DFT-r2SCAN predicts that ZrScTi₂Ni₈Al₄ (space group I4/mmm) has a V/N of 13.2 A^3/atom. DFT-HSE06 gives an andalusite-type Al₂GeO₅(1 1 0) slab (outermost layer 2 O, subsurface half a layer of Al₂Ge₂O₂ and O, from the bulk band edges) a conduction band minimum below the vacuum level of 4.71 eV. r2SCAN+rVV10 gives LiZnBr₃ (space group P2₁/m) a convex hull distance ΔE_hull of 29 meV/atom, a cohesion energy of 2.82 eV atom⁻¹ and a mass per unit volume of 3.89 g/cm³. DFT-r2SCAN predicts that Mg3MoB8 (space group P6/mmm) has a formation energy per atom of -0.26 eV atom⁻¹. r2SCAN+U gives YFeTeO₆ (space group P3̄1c) (600 K) a lattice component of thermal conductivity (κl) of 4.7 W/mK, a κL (isotopically pure) of 4.7 W/mK, a polycrystalline lattice thermal conductivity (100 nm grain size) of 3.6 W/mK, a phonon thermal diffusivity Dph of 1.5 mm²/s, a volumetric heat capacity at constant volume of 3.06 MJ/(m³ K) and a Cv-weighted anharmonic phonon linewidth as % of frequency of 2.8. DFT-r2SCAN predicts that Sr₂CdSiF₂ (space group P6₃/mmc) has a mass per unit volume of 4.47 g/cm³, an E_hull (compound itself excluded from the hull) of 97 meV/atom and a cohesion energy of 4.09 eV atom⁻¹. vdW-DF-cx predicts that C6Cl4S4 (space group P21/c) (+1.2% uniaxial strain along [001]) has a me* of 1.64 m0. DFT-r2SCAN gives LaCoAs₂ (space group P4/nmm) a maximum local magnetic moment of 1.11 μB, a saturation magnetic polarisation Js of 0.00 T, a spin polarization ratio at the Fermi energy (absolute value) of 0.00 % and an energy of the lowest non-ferromagnetic order relative to the ferromagnetic state of -11 meV per magnetic atom. DFT-HSE06 predicts that Fe₃Ni₅ (space group Cmmm) has a calculated energy band gap of 0.00 eV. DFT-r2SCAN predicts that Y2Ni6SiB (space group R-3m) has a formation energy per atom of -0.51 eV atom⁻¹. r2SCAN+rVV10 gives chalcopyrite ZnSnAs₂ a gravimetric heat capacity (T = 300 K) of 0.284 J/g·K. DFT-HSE06 predicts that Pa₃SiN₆ (space group Cmc2₁) has a calculated energy band gap of 0.76 eV. DFT-r2SCAN gives KTlS5 (space group Cm) a V/N of 28.0 A^3/atom. DFT-HSE06 gives AgGaTe₂ (space group I4̄2d) (uniaxial [110] strain of -1%) a me* of 0.10 m0. DFT-r2SCAN predicts that Ti2MoP2 (space group P4/mbm) has a rigidity modulus of 107 GPa, a Young's modulus of elasticity of 268 GPa, a Poisson ratio of 0.25, a mass per unit volume of 5.97 g/cm³, a bulk modulus of elasticity of 180 GPa and a universal elastic anisotropy (AU) of 0.09. r2SCAN with HSE06's shift gives Sn-Hf-O glass (cation ratio Sn:Hf = 80:20) (remark: a learned potential made the glass) a calculated optical band gap (Tauc) of 2.763 eV and an index of refraction at 633 nm of 2.064. DFT-r2SCAN gives Fe₂NiPt₉ (space group P4/mmm) an orbital-resolved DOS at EF for Fe 3d (eV⁻¹ per Fe atom) of 0.39, an orbital-resolved DOS at EF for Ni 3d (eV⁻¹ per Ni atom) of 1.27 and an orbital-resolved DOS at EF for Pt 5d (eV⁻¹ per Pt atom) of 0.67. DFT-r2SCAN gives Zr₇O₈N₄ (space group P1̄) a zirconium 4d occupation number per atom of 1.8, a Zr 4d-band center vs. VBM (occupied states) of -3.57 eV, an oxygen 2p occupation number per atom of 4.9, an O 2p-band center vs. VBM (occupied states) of -3.50 eV, a nitrogen 2p occupation number per atom of 4.2 and a N 2p-band center vs. VBM (occupied states) of -1.84 eV. DFT-r2SCAN gives Li₃Y₃HfS₈ (space group R3̄m) a phonon cut-off frequency ν_max of 353 cm^-1, a maximum longitudinal phonon frequency at the Gamma point of 353 cm^-1, an average phonon frequency of 202 cm^-1, a Debye characteristic temperature from the first moment of the phonon spectrum of 387 K, a widest gap in the phonon density of states of 0 cm^-1 and a phonon zero-point energy EZP of 37.5 meV/atom. DFT-r2SCAN gives Li2Ca2Si2O7 (space group P6122) a calculated Eg (direct) of 5.72 eV. r2SCAN+U+rVV10 predicts that Tl₂BaMoCl₈ (space group P2/m) has an electron effective mass for density of states calculations of 1.7 m0, a conduction band effective density of states Nc at 300 K of 5.7e+19 cm^-3, an energy of the next same-spin conduction band above the lowest conduction band of 1.82 eV, a hole mass of 2.4 m0, a DOS effective mass m*_DOS (holes) of 2.6 m0 and a NV (300 K) of 1e+20 cm^-3. DFT-r2SCAN predicts that alpha-Sm₂S₃ has a nearest-neighbour bond length d(Sm–S) of 2.79 Å. strained cells' stresses (r2SCAN) gives ScGeAsTe4 (space group Pnma) (temperature: 900, bands: hse06, carriers: holes, doping: 19) a P-wave modulus M as provided to AMSET of 43 GPa. DFT-r2SCAN gives Ag2AlBSe4 (space group I-4) a 16 component of the elastic stiffness tensor in Voigt notation of 0.3 GPa. DFT-r2SCAN gives YMgCo₂Ge₂ (space group P3̄m1) a saturation magnetic polarisation Js of 0.21 T and a spin polarisation P(EF) of 1 %. DFT-PBEsol predicts that the (110) surface of Sc2Hg2O (space group Fd-3m) has a surface energy σ of 1.01 J m-2. DFT-r2SCAN gives Ho4GaSbS9 (space group Aea2) (remark: 4f levels left out) a convex hull distance ΔE_hull of 0.0 meV/atom, a mass per unit volume of 5.81 g/cm³ and an E_form (SOC) of -1.794 eV atom⁻¹. Measurements on Ho4GaSbS9 (Aea2) find a density of 5.874 g/cm³ (orthorhombic, calculated from X-ray cell). DFT-HSE06 predicts that cubic CuBr(100)/tetragonal ZnGeAs₂(100), coincidence cell 2 (remark: not checked against measurements) has a valence band offset (CuBr relative to ZnGeAs₂) of 0.16 eV and a conduction band offset (CuBr relative to ZnGeAs₂) of 1.29 eV. DFT-r2SCAN predicts that ScMg₂Pd₉ (space group P4/mmm) has a rigidity modulus of 44.4 GPa, a Young's modulus of elasticity of 121 GPa, a Poisson ratio of 0.36, a mass per unit volume of 9.46 g/cm³, a bulk modulus of elasticity of 147 GPa and a universal elastic anisotropy (AU) of 2.2. r2SCAN with spin–orbit coupling gives electrons in MgZnSe2 (space group Pmn21) a max. power factor/τ (T = 300 K) of 1.7 ×10¹⁰ W/(m K² s), a max. power factor/τ (T = 600 K) of 4.6 ×10¹⁰ W/(m K² s) and a max. power factor/τ (T = 900 K) of 8.3 ×10¹⁰ W/(m K² s). DFT-r2SCAN predicts that LaFeSn (space group P4/nmm) has a max. atomic-sphere spin moment ms of 2.83 μB. ensemble Monte Carlo (on r2SCAN's valleys corrected by HSE06) predicts that GaSiS₃ (space group P3̄1m) (remark: with couplings borrowed from higher states) has an electron velocity roll-off from the peak field Ep to 2E_p of 11 %, a maximum of the electron velocity–field curve of 0.82 10⁷ cm/s, a field E at which electron vd reaches 90% of v_max of 230 kV/cm, an electron drift mobility in the field direction from Monte Carlo simulation of 54 cm2/V·s, an ensemble-averaged electron energy at a field strength of 100 kV/cm of 0.051 eV and an average electron transit velocity for the first 50 nm traveled in a 100 kV/cm field of 0.43 10⁷ cm/s.